Simulation summary

formula  space group  method  result
Mn5Sb4  I4/m  r2SCAN  site moments (Sb) -0.14 μB
InIrRhZr  F-43m  r2SCAN  site moments (Rh) 0.32 μB; site moments (Ir) 0.18 μB
RuLiKCl6  P-31c  r2SCAN+rVV10  site moments (Ru) 1.33 μB; site moments (Cl) 0.05 μB
KCr(CO3)(PO4)  P21  r2SCAN+U  site moments (Cr) 1.75 μB
CuAg6F8  C2/m  r2SCAN  site moments (Cu) 0.74 μB
TlReBr6  C2/c  r2SCAN+rVV10  site moments (Re) 1.43 μB
Rh3CuO6  R3  r2SCAN+U  site moments (Cu) 0.65 μB
V12MnGe3  Pmmm  r2SCAN  site moments (Mn) -2.10 μB
Ir3Rh3Cr2  Pmmm  r2SCAN  site moments (Cr) 2.43 μB
Zn2Ir3Sr  P6/mmm  r2SCAN  site moments (Ir) 0.30 μB
Co3Cr  Pmmn  r2SCAN  site moments (Cr) -2.65 μB
FeRh3Pt2  P4/mmm  r2SCAN  site moments (Pt) 0.22 μB
Sc2Mg2InGa  P-6m2  r2SCAN  site moments (Sc) 0.07 μB
EuSn2I6  R-3m  r2SCAN+rVV10  site moments (Eu) 6.92 μB
Ti2WO6  C2/m  r2SCAN+U  site moments (Ti) 0.10 μB; site moments (W) 0.94 μB
CuMnZr6  I4/mmm  r2SCAN  site moments (Mn) 3.34 μB; site moments (Cu) -0.05 μB
PuHg2CsCl8  P-1  r2SCAN+rVV10  site moments (Pu) 4.67 μB
PtCsTeO6  P312  r2SCAN  site moments (Pt) 0.30 μB
CaPuP2O8  C2/m  r2SCAN  site moments (Pu) 3.56 μB
Sr2PuRuO6  P21/c  r2SCAN+U  site moments (Pu) 3.49 μB; site moments (Ru) -1.13 μB
Zn2MgCa8  C2/m  r2SCAN  site moments (Zn) -0.12 μB
K4NaPu3O8  R-3m  r2SCAN  site moments (Pu) 3.87 μB
InNi6Mn  P4/mmm  r2SCAN  site moments (Mn) 3.53 μB; site moments (In) -0.03 μB
ScY5  P-62m  r2SCAN  site moments (Sc) 0.63 μB